crystal & space group & system & functional & remark & result \\
\hline
CsKS2SeSi & C2/m & - & r2SCAN+rVV10 & - & ΔEf -1.28 eV/atom \\
Ca2Ga2Ni & C2/m & - & DFT (r2SCAN) & - & bandwidth of hyperbolic dispersion 0.00 eV; mean interband ε″ (800–2500 nm) 32 \\
Hg3S7Zn4 & I-4m2 & - & DFT (r2SCAN) & - & lattice constant a 3.939 angstrom; lattice parameter c 39.92 angstrom; density 5.833 g/cc; average nearest-neighbour interatomic distance 2.391 angstrom \\
InAl4Sb5 & I-4 & (100) surface, 4.9 Å film & PET-OMat-S (machine-learned potential) & - & surface energy σ 0.76 J m-2 \\
Sc4Y & I4/mmm & - & DFT (r2SCAN) & - & wavelength of the dip in reflectivity 410 nm; R_min at the reflectivity dip 42 % \\
C5H9N3 & P21/c & - & r2SCAN+rVV10 & - & single-crystal elastic constant C44 10.7 GPa; single-crystal elastic constant C55 7.2 GPa; single-crystal elastic constant C66 9.1 GPa; single-crystal elastic constant C15 6.8 GPa; single-crystal elastic constant C25 0.8 GPa; single-crystal elastic constant C35 -3.4 GPa \\
SrxCa1−xTa2O6 (x = 0.083) & Pnma & randomly mixed alloy & hybrid DFT (HSE06) & - & calculated Eg (with SOC) 5.10 eV; calculated band-gap bowing 0.04 eV \\
MgPd4Sb3Sr2 & P-4m2 & - & DFT-PBEsol & - & ΔEf -0.81 eV/atom \\
Be2PoTe(100) & Pna21 & - & r2SCAN+rVV10 & - & surface energy σ 0.48 J m-2 \\
Cl2Co2O3Te & P21/m & T = 300 K & r2SCAN+U+rVV10 & - & median heat-carrier speed in the least thermally conductive direction 1.4 km/s; median τ of heat-carrying phonons along the direction of lowest κ 12 ps \\
tungsten hexaazide(10-10) & P-3 & - & r2SCAN+rVV10 & - & surface ionization energy 7.22 eV \\
AlPdRhZr(100) & I-4m2 & slab thickness = 4.1 Å & AM05 & doubtful: it includes the strain energy of another functional's geometry & surface energy σ 1.87 J m-2 \\
Ge2NbTi2 & P4/mbm & - & DFT (r2SCAN) & - & Vzz at the Ti nucleus -1.83 ×10²¹ V/m²; Ti quadrupolar asymmetry parameter ηQ 0.25; magnitude of CQ(Ti) 10.9 MHz; highest nuclear quadrupole resonance frequency of titanium 2.33 MHz; Vzz at the Nb nucleus -1.33 ×10²¹ V/m²; Nb quadrupolar asymmetry parameter ηQ 0.00 \\
AuCo2CuN & P4/mmm & - & DFT (r2SCAN) & not the ground state & ΔEf 0.09 eV/atom \\
K3P & P63/mmc & +1.2% biaxial strain in the (0001) plane & PET-OMat-S (machine-learned potential) & - & volume 37.0 Å^3/atom \\
H8Sr2Th & Immm & - & r2SCAN shifted to the HSE06 gap & - & index of refraction along a at a wavelength of 589 nm 2.47; b-axis refractive index at 589 nm 2.34; nc(589 nm) 2.30 \\
BiIn14Sn & P4/mmm & - & DFT (r2SCAN) & - & K0 41 GPa \\
Ga5La4Pt2 & P2/m & - & DFT (r2SCAN) & - & (ρλ)_max (worst transport axis) 31.6 ×10⁻¹⁶ Ω m² \\
MgSO4 & Pnma & N on O's site, site 4c at 0.35 0.25 0.46 & r2SCAN with HSE06 band edges & - & zero-phonon line (ZPL) for electron capture at q = 0 4.82 eV; dFC (electron capture, initial charge state 0) 1.78 eV; average phonon energy for electron capture in charge state 0 90 meV; lower bound on the electron–phonon coupling strength (Huang–Rhys S) for electron capture at defect charge 0 19.6; classical barrier height Eb for radiationless electron capture at defect charge 0 1.30 eV; peak emission energy Eem for electron capture at charge 0 (if radiative) 3.04 eV \\
Al5Co4Mo & P4/mmm & (001) in-plane biaxial strain of +2.4% & WC & - & calculated bandgap 0.00 eV \\
Ag2S4SbY & P2/m & - & r2SCAN + spin-orbit coupling & The undoped crystal's own electrons and holes change the coefficient by 10 μV/K or more up to 10¹⁸ per cm³ at 600 K and up to 10¹⁹ at 900 K, and the second set's often at heavier doping and lower temperature too. Those values hang on the gap, and on giving electrons and holes the same relaxation time. r2SCAN usually makes a gap too narrow. HSE06 gives these bands a gap of 0.79 eV & electrical conductivity per relaxation time σ/τ of the undoped material in its most conductive direction at 300 K 0.00025 ×10¹⁸ per Ω m s; electrical conductivity per relaxation time σ/τ of the undoped material in its most conductive direction at 600 K 0.072 ×10¹⁸ per Ω m s; electrical conductivity per relaxation time σ/τ of the undoped material in its most conductive direction at 900 K 0.66 ×10¹⁸ per Ω m s; undoped conductivity-to-relaxation-time ratio in the second most conductive principal direction at 300 K 0.00014 ×10¹⁸ per Ω m s; undoped conductivity-to-relaxation-time ratio in the second most conductive principal direction at 600 K 0.053 ×10¹⁸ per Ω m s; undoped conductivity-to-relaxation-time ratio in the second most conductive principal direction at 900 K 0.61 ×10¹⁸ per Ω m s \\
BiO6Ru2 & P-31m & - & r2SCAN + spin-orbit coupling & - & O orbital moment for magnetization along [1 −1 0] 0.004 μB \\
In2IrO6 & P42/mnm & - & DFT (r2SCAN) & - & E_above_hull 62 meV/atom; cohesive energy 4.50 eV/atom; density 7.79 g/cc; ΔHf (incl. SOC) -1.301 eV/atom \\
Se2TlTm & R-3m & - & r2SCAN+rVV10 & - & Vzz at the Tl nucleus -6.84 ×10²¹ V/m²; Tl quadrupolar asymmetry parameter ηQ 0.00; Vzz at the Se nucleus 2.71 ×10²¹ V/m²; Se quadrupolar asymmetry parameter ηQ 0.00 \\
NaUF5·H2O & P21/c & - & r2SCAN+U & - & ΔEf -2.97 eV/atom \\
BiMgRbSe3 & P21/m & - & r2SCAN+rVV10 & - & calculated Eg^dir (with SOC) 1.56 eV \\
NbNi6Zn5 & P2/m & - & DFT (r2SCAN) & - & unscreened Drude plasma frequency ħω_p 2.85 eV; smallest principal Drude plasma energy ħω_p 2.37 eV; lowest plasmon frequency 14.22 eV; quasi-static Q_LSPR (−ε1/ε2) at 633 nm 0.04; total solar absorptance of an opaque surface 40 %; visible light transmission (VLT) through a 10 nm film 19 % \\
C16H12BrClO2S & P-1 & - & r2SCAN+rVV10 & - & calculated minimum direct energy gap 3.45 eV \\
AgGaPd2 & - & (110)-oriented slab, ≈8-Å-thick layer & DFT-PBEsol & - & density of states N(E) averaged over approximately EF ± 0.2 eV 0.340 states/eV per atom \\
cobalt metaborate & C2/c & - & r2SCAN+U & - & average spin moment per Co atom including induced moments 3 μB \\
Ga3LaMg & I-4m2 & - & DFT (r2SCAN) & - & interband contribution to ε2 at 3 eV 20; interband contribution to ε2 at 5 eV 6.8 \\
amorphous Zr0.9Ta0.1O2.05 in contact with silicon & - & - & DFT (r2SCAN) & a learned potential made the glass; this method failed its lab check & insulator mass density ρ 5.495 g/cc; optical dielectric constant of the insulator 4.392 \\